Simulation summary

compound  symmetry  case  functional  remark  result
trigonal CoCuNi2Sn4  No. 156  +2.25% shear strain between [0001] and [11-20]  DFT-LDA  -  density of states N(E) averaged over approximately EF ± 0.2 eV 0.574 states/eV per atom; elastic strain energy 2.359 meV atom⁻¹; shear component of the stress tensor 2.042 GPa
B2Co2Gd  -  (101) thin film, about 10 Å thick, with Ir for the outermost Co  DFT (PBEsol)  -  density of states N(E) averaged over approximately EF ± 0.2 eV 0.401 states/eV per atom; spin polarisation near the Fermi level 7.17 %; highest spin magnetic moment among all atomic sites 6.978 Bohr magnetons
Pb3HgTe4  P4/mmm  at 8 GPa  rMS-RPBEl  doubtful: the average over energy may be far from the value at the Fermi level itself, and can even change the other way  density of states N(E) averaged over approximately EF ± 0.2 eV 0.277 states/eV per atom
monoclinic HgPd5  No. 12  -  DFT (r2SCAN)  -  density of states N(E) averaged over approximately EF ± 0.2 eV 1.339 states/eV per atom